Q: What does the study of a defect (r²SCAN+rVV10, against HSE06's band edges) give for Pd at the Ag position in monoclinic Ag$_{2}$CdSnSe$_{3}$S in Cm?
A: The E$_{f}$(defect) at E$_{F}$ = (E$_{V}$ + E$_{C}$)/2 for the most favorable chemical potentials is 1.15 eV.

Q: What does the study of a defect (r²SCAN, against HSE06's band edges) give for a Na interstitial defect in orthorhombic ZrSnO$_{4}$ in Cmmm?
A: The E$_{f}$(defect) at E$_{F}$ = (E$_{V}$ + E$_{C}$)/2 for the most favorable chemical potentials is 0.98 eV and the interstitial formation energy at mid-gap (elemental reference) is -0.59 eV.

Q: What does the study of a defect (r²SCAN, against HSE06's band edges) give for a Ni interstitial defect in monoclinic Bi$_{2}$O$_{2}$(SO$_{4}$) in C2/c?
A: The E$_{f}$(defect) at E$_{F}$ = (E$_{V}$ + E$_{C}$)/2 for the most favorable chemical potentials is 2.27 eV and the interstitial formation energy at mid-gap (elemental reference) is 1.96 eV.

Q: What does the study of a defect (r²SCAN, against HSE06's band edges) give for Sc at the Ti position in cubic Ti$_{6}$Ga$_{2}$O in Fm$\bar{3}$m?
A: The E$_{f}$(defect) at E$_{F}$ = (E$_{V}$ + E$_{C}$)/2 for the most favorable chemical potentials is 1.16 eV.

Q: What does the study of a defect (r²SCAN+rVV10, against HSE06's band edges) give for Rh at the vanadium position in monoclinic vanadium(V) oxide in C2/m?
A: The E$_{f}$(defect) at E$_{F}$ = (E$_{V}$ + E$_{C}$)/2 for the most favorable chemical potentials is 2.27 eV.